SnHg2F6 (P-62m) by SevenNet-0 (machine-learned potential) => unit cell volume 153.0 Å³, number of formula units Z 1